Simulation summary

Sr2PtInO6 in P21/c | DFT-r2SCAN | elastic tensor component C46: 1.0 GPa